Q: What does PBE+D3(BJ) give for orthorhombic ZnGa₂Se₄ [Aem2, No. 39]?
A: The unit cell volume (Z = 4) is 677.3 Å³.

Q: What does DFT-PBEsol give for tetragonal Sr₂ZrRuO₆ [P4/mmm, No. 123] (remark: not the ground state)?
A: The unit cell volume (10 atoms) is 129.9 Å³.

Q: What does DFT-PBEsol give for Ir2Co5 [C2/m]?
A: The unit cell volume (Z = 2) is 157.4 Å³.

Task: estimate the DFT-HSE06 result for tetragonal MgLa₂Zn₃ [P4/mmm, No. 123] (remark: doubtful: it relaxed to a cell whose proportions differ from the given one's by over 8%).
Answer: unit cell volume 145.8 Å³ and number of atoms in the cell 6

Task: estimate the MS1 result for tetragonal SrCu₂ [I4₁/amd, No. 141].
Answer: unit cell volume 265.1 Å³ and number of atoms in the cell 12

Q: What does r²SCAN0 give for hexagonal MnPtGa?
A: The unit cell volume is 92.16 Å³, the number of formula units Z is 2 and the volume per atom is 15.36 Å³.

Q: What does DFT-r2SCAN give for rock-salt MgS [Fm-3m]?
A: The unit cell volume (Z = 4) is 141.0 Å³.

Q: What does r²SCAN+rVV10 give for rhombohedral HfSeS [R-3m, No. 166]?
A: The unit cell volume (hexagonal axes, Z = 6) is 437.6 Å³.

Task: estimate the PBE+U result for olivine-type CoPO₄.
Answer: unit cell volume (Z = 4) 279.8 Å³

Q: What does DFT (LDA) give for hexagonal-diamond Ge?
A: The unit cell volume (4 atoms) is 87.28 Å³ and the volume per atom is 21.82 Å³.

Q: What does DFT-r2SCAN give for tetragonal TaWRu₂Co₄ [P4mm, No. 99]?
A: The unit cell volume (8 atoms) is 100.0 Å³.

Task: estimate the DFT-PBE result for akimotoite (MgSiO₃).
Answer: unit cell volume (hexagonal axes, Z = 6) 271.9 Å³